Computed values

When a film of Fm-3m KH(100) on R3m InGaZnO4(11-20) is calculated with r2SCAN+rVV10 with HSE06 band edges, the band offset VBM(film) − VBM(substrate) is 0.271 eV and the band offset CBM(film) − CBM(substrate) is 1.79 eV. We ran r2SCAN+rVV10 with HSE06 band edges on a film of P-3m1 CaMg2Sb2(0001) on I4mm Pb2ZrTiO6(110) [perovskite (100)] and found that its band offset VBM(film) − VBM(substrate) is 2.92 eV. We ran r2SCAN+rVV10 with HSE06 band edges on P63/mmc BN(0001) on Pnma Sb2S3(100) and found that its band offset VBM(film) − VBM(substrate) is -1.34 eV and its band offset CBM(film) − CBM(substrate) is 2.39 eV. We ran r2SCAN+rVV10 with HSE06 band edges on C2/c BiVO4(010) on R-3m Bi2Te2S(0001) and found that its band offset VBM(film) − VBM(substrate) is -2.26 eV. When a film of P42/mnm SnO2(100) on R-3 CaSnO3(10-14), lattice match 2 is calculated with r2SCAN+rVV10 with HSE06 band edges, the band offset VBM(film) − VBM(substrate) is -0.288 eV and the band offset CBM(film) − CBM(substrate) is -2.24 eV. When a film of C2/c ZrMo2O8(20-1) on R-3m Bi2Te3(0001) is calculated with r2SCAN+rVV10 with HSE06 band edges, the band offset VBM(film) − VBM(substrate) is -3.27 eV and the band offset CBM(film) − CBM(substrate) is 0.796 eV. When a film of C2/m MnPS3(001) on 4H SiC(0001)B, lattice match 2 is calculated with r2SCAN+rVV10 with HSE06 band edges, the band offset VBM(film) − VBM(substrate) is -1.65 eV and the band offset CBM(film) − CBM(substrate) is -1.80 eV. When a film of P-62m CaAgP(10-10) on F-43m GaAs(111)B is calculated with r2SCAN+rVV10 with HSE06 band edges, the band offset VBM(film) − VBM(substrate) is 0.390 eV and the band offset CBM(film) − CBM(substrate) is -0.774 eV. When Fdd2 Sr3P4(100) on F-43m InP(110), fit 2 is calculated with r2SCAN+rVV10 with HSE06 band edges, the band offset VBM(film) − VBM(substrate) is -0.151 eV and the band offset CBM(film) − CBM(substrate) is -0.0320 eV. When Cmcm KCuO2(010) on Fd-3m Si(111), fit 2 is calculated with r2SCAN+rVV10 with HSE06 band edges, the band offset VBM(film) − VBM(substrate) is -0.812 eV and the band offset CBM(film) − CBM(substrate) is 1.01 eV. We ran r2SCAN+rVV10 with HSE06 band edges on a film of I-42d AgInSe2(101) on P3121 GeO2(10-10) and found that its band offset VBM(film) − VBM(substrate) is 2.95 eV and its band offset CBM(film) − CBM(substrate) is -1.60 eV. When a film of P21/c ZnAs2(100) on R-3 SbI3(01-12) is calculated with r2SCAN+rVV10 with HSE06 band edges, the band offset VBM(film) − VBM(substrate) is 1.25 eV and the band offset CBM(film) − CBM(substrate) is -0.06 eV. When a film of R-3m KPrO2(0001) on P21/m V2O5(001) is calculated with r2SCAN+rVV10 with HSE06 band edges (remark: 4f levels left out), the band offset VBM(film) − VBM(substrate) is 1.84 eV and the band offset CBM(film) − CBM(substrate) is 4.03 eV. When a film of P-421m AgYTe2(100) on Pna21 MgGeN2(100) is calculated with r2SCAN+rVV10 with HSE06 band edges, the band offset VBM(film) − VBM(substrate) is 1.53 eV and the band offset CBM(film) − CBM(substrate) is -1.20 eV. We ran r2SCAN+rVV10 with HSE06 band edges on a film of P3121 GeO2(10-10) on R-3 CaPdF6(01-12) and found that its band offset VBM(film) − VBM(substrate) is 0.75 eV and its band offset CBM(film) − CBM(substrate) is 1.75 eV. When a film of Pnma BiF3(100) on C2/c SrGeO3(10-1) is calculated with r2SCAN+rVV10 with HSE06 band edges, the band offset VBM(film) − VBM(substrate) is -0.55 eV. We ran r2SCAN+rVV10 with HSE06 band edges on a film of R-3 ZnSnF6(11-20) on I41/amd HfSiO4(110) and found that its band offset VBM(film) − VBM(substrate) is -1.68 eV and its band offset CBM(film) − CBM(substrate) is -2.64 eV. We ran r2SCAN+rVV10 on a film of F-43m GaAs(111)B on F-43m GaP(111)A, lattice match 4 (remark: not checked against measurements) and found that its band offset VBM(film) − VBM(substrate) is 0.58 eV. We ran HSE06 hybrid DFT on a film of P-4m2 Si3Ge(112) [diamond structure (110)] on P-4m2 Ga2AsP(100) [zincblende (110)], lattice match 2 (remark: not checked against measurements) and found that its band offset VBM(film) − VBM(substrate) is 0.28 eV and its band offset CBM(film) − CBM(substrate) is -0.64 eV. When a film of P-4m2 InGaAs2(001) [zincblende (100)] on I41/a BaWO4(001) is calculated with r2SCAN+rVV10 with HSE06 band edges, the band offset VBM(film) − VBM(substrate) is 4.67 eV and the band offset CBM(film) − CBM(substrate) is -0.991 eV. When Cmcm La3TaO7(110) on P-3m1 AgScSe2(0001) is calculated with r2SCAN+rVV10 with HSE06 band edges, the band offset VBM(film) − VBM(substrate) is -1.69 eV and the band offset CBM(film) − CBM(substrate) is 1.88 eV. When a film of R-3m SnSb2Te4(0001) on F-43m BP(110) is calculated with r2SCAN+rVV10 with HSE06 band edges, the band offset VBM(film) − VBM(substrate) is 0.448 eV and the band offset CBM(film) − CBM(substrate) is -1.28 eV. When a film of F-43m AlSb(110) on I-42d CuInTe2(110) is calculated with HSE06 hybrid DFT, the band offset VBM(film) − VBM(substrate) is -0.03 eV. We ran r2SCAN+rVV10 with HSE06 band edges on a film of P21/c As2Se3(010) on Fm-3m RbI(110) and found that its band offset VBM(film) − VBM(substrate) is 0.57 eV and its band offset CBM(film) − CBM(substrate) is -2.07 eV. When a film of P21/c GeS2(001) on Fd-3m Si(111) is calculated with r2SCAN+rVV10 with HSE06 band edges, the band offset VBM(film) − VBM(substrate) is -0.760 eV and the band offset CBM(film) − CBM(substrate) is 1.58 eV. We ran r2SCAN+rVV10 with HSE06 band edges on a film of Fm-3m LiBr(100) on P63/mmc CuScO2(11-20) and found that its band offset VBM(film) − VBM(substrate) is -1.25 eV and its band offset CBM(film) − CBM(substrate) is 1.23 eV. When a film of F-43m ZnSe(100) on Pbca ZnSb(100) is calculated with r2SCAN+rVV10 with HSE06 band edges, the band offset VBM(film) − VBM(substrate) is -1.33 eV. We ran r2SCAN+rVV10 with HSE06 band edges on a film of I-43m Li3NbO4(100) on Pm-3m BaSnO3(100) and found that its band offset VBM(film) − VBM(substrate) is -0.501 eV and its band offset CBM(film) − CBM(substrate) is 2.40 eV. When a film of F-43m CdTe(110) on Fm-3m CeO2(110) is calculated with r2SCAN+rVV10 with HSE06 band edges, the band offset VBM(film) − VBM(substrate) is 2.51 eV and the band offset CBM(film) − CBM(substrate) is 0.32 eV. When a film of F-43m SiGe(110) on F-43m AlAs(110) is calculated with r2SCAN+rVV10 with HSE06 band edges (remark: not checked against measurements), the band offset VBM(film) − VBM(substrate) is 0.95 eV and the band offset CBM(film) − CBM(substrate) is -0.02 eV. We ran r2SCAN+rVV10 with HSE06 band edges on a film of P4/nmm SrHCl(001) on R-3m Ba2NF(10-14) and found that its band offset VBM(film) − VBM(substrate) is -3.98 eV and its band offset CBM(film) − CBM(substrate) is -0.774 eV. We ran HSE06 hybrid DFT on a film of I-42d CuAlS2(101) on I-42d ZnGeP2(101), lattice match 2 (remark: this method missed its lab check) and found that its band offset VBM(film) − VBM(substrate) is -0.63 eV.